Simulation summary

* La2Cu5Ge3 in Ibam: r²SCAN shortest Cu–Ge distance 2.42 angstrom, shortest La–Ge distance 3.18 angstrom
* AlNi₂P(010) surface in P2₁/c, slab thickness = 5.4 Å: HISS workfunction 5.1 eV
* AgPd₁₂Hf₃ in P4/mmm: r²SCAN density of states at the Fermi level 0.28 per eV per atom
* Ir₄Ru₄Co in I4/mmm: r²SCAN mean Bader atomic volume of cobalt 10.0 Å^3, mean Bader atomic volume of ruthenium 12.8 Å^3, mean Bader atomic volume of iridium 15.2 Å^3